Calculated properties

Task: estimate the r2SCAN+rVV10, from the optical spectrum result for Na$_{7}$SBr$_{2}$ (space group P4/mmm).
Answer: plasma energy of the free electrons 2.81 eV

Task: estimate the r2SCAN+rVV10 result for ZnNiMnTe3 (space group P21/m).
Answer: sizes of spin moments (with spin-orbit coupling, Ni) 0.48 μB, sizes of spin moments (with spin-orbit coupling, Mn) 4.05 μB and net spin moment (with spin-orbit coupling) 3.46 μB per formula unit

Task: estimate the diffusion Monte Carlo on cohesion (with LDA's fixed nodes, against r2SCAN+rVV10) result for Ca$_{3}$SbN (space group Pm-3m).
Answer: correction by diffusion Monte Carlo to the cohesive energy -0.39 eV per atom

Q: What does r2SCAN with HSE06 band edges give for the point defect Al$_{\mathrm{Ge}}$ in CuGePS (space group R3m)?
A: The transition level above valence band (0/-1) is 0.05 eV and the transition level below conduction band (0/-1) is 0.59 eV.

Task: estimate the r2SCAN+rVV10 and r2SCAN result for MgSb2Te4 (space group R-3m).
Answer: strongest infrared line 59 cm-1, strongest infrared line's intensity 1631 km/mol, total infrared intensity 4961 km/mol and highest polar longitudinal frequency 242 cm-1

Q: What does HSE06, on the structure from r2SCAN give for warwickite MgGaO(BO$_{3}$)?
A: The electronic permittivity in HSE06 is 3.07.

Q: What does r2SCAN meta-GGA give for Ba$_{2}$Pt$_{3}$AgIn$_{4}$ (space group P-4m2)?
A: The states at the Fermi level is 0.53 per eV per atom.

Q: What does evGW0 give for BaCd2O3 (space group Immm)?
A: The theoretical band gap is 1.85 eV.